DFT results

Within DFT (r2SCAN), ScPdAl in No. 62 is found to have a permittivity at 633 nm (ε1) of -2.0 and a permittivity at 633 nm (ε2) of 21.